DFT results

MnCr2O4 in Fd-3m, at 600 K; r2SCAN+U; frequency below which heat is carried (50%) 86 cm-1; frequency below which heat is carried (90%) 261 cm-1
Nd2GaSe(010) slab in No. 63; r2SCAN+rVV10; surface energy 0.71 J/m2